compound & space group & case & theory & remark & result \\
\hline
C4H8B8N2 & C2/c & - & r²SCAN+rVV10 & - & b-axis electron effective mass 3.1 m_0; electron effective mass along the c axis 7.2 m_0; electron effective mass perpendicular to the bc plane 23 m_0 \\
Na6FeS4 & P63mc & - & r2SCAN & - & hull distance 25 meV per atom; cohesive energy 3.24 eV per atom; ρ_calc 2.27 g/cm3 \\
Ca3V2O8 & C2/m & niobium-on-vanadium substitution (Nb_V), 1 out of 8 & HSE06 & - & substitution energy E_sub -0.19 eV \\
LaPd4Cu & P-6m2 & - & r2SCAN & - & Im ε_inter at ħω = 0.5 eV 33; Im ε_inter at ħω = 0.75 eV 26; Im ε_inter at ħω = 1 eV 25; Im ε_inter at ħω = 1.25 eV 36; Im ε_inter at ħω = 1.5 eV 31; Im ε_inter at ħω = 2 eV 26 \\
U2N2Po & I4/mmm & - & r2SCAN & - & cell volume per atom 20.2 Å^3/atom \\
Ba2YInO5 & Cmc21 & - & r2SCAN & - & average Bader volume of Ba 23.1 Å^3; average Bader volume of Y 12.8 Å^3; average Bader volume of In 13.6 Å^3; average Bader volume of O 15.4 Å^3 \\
LiLa2AuO2TeS & Pmm2 & (1,1) superlattice & MACE-MPA-0+D3(BJ) (machine-learned potential) & - & cell volume per atom 19.1 Å^3/atom \\
Sc2ZnAl & P4/mmm & (110) in-plane biaxial strain of +3% & r²SCAN+D3(BJ) & - & cell volume per atom 19.4 Å^3/atom \\
NbBSe & R-3m & - & HSE06 & - & calculated VBM–CBM gap 0.00 eV \\
AlSnSe3 & P-31m & same cell size and shape as InSnSe3 & r²SCAN+D3(BJ) & - & calculated VBM–CBM gap 0.36 eV \\
Rb3CePu2O9 & Cm & - & r2SCAN & - & effective density of states in the valence band at room temperature 5.5e+20 cm^-3; VB1–VB2 splitting in the spin channel of the VBM 0.17 eV; separation of the valence-band edges of the two spin channels 1.04 eV \\
amorphous TiO2 & - & cobalt interstitial defect (Co_i) & HSE06 & this method failed its lab check; a learned potential made the glass; the carrier often lies away from the defect & σ of ε(+1/0) − E_VBM over sites 0.20 eV; σ of ε(+2/0) − E_VBM over sites 0.05 eV \\
Y2MgSnN & P4/mmm & - & r2SCAN & - & optical dielectric constant (real part, 633 nm) 10; optical dielectric constant (imaginary part, 633 nm) 9.9 \\
V0.75Nb0.25Pt2 & Immm & disordered solid solution & r2SCAN & - & average NN distance d(V–V) 2.70 Å; mean nearest-neighbour V–Nb distance 2.82 Å; mean nearest-neighbour V–Pt distance 2.75 Å; average NN distance d(Nb–Nb) 2.90 Å; mean nearest-neighbour Nb–Pt distance 2.77 Å \\
Fr3Fe2Cl8 & C2/m & - & r²SCAN+U+rVV10 & - & Fe–Cl nearest-neighbor distance 2.25 Å; Fr–Cl nearest-neighbor distance 3.48 Å \\
YbRhAl & Pnma & - & r2SCAN & - & bulk modulus B0 102 GPa \\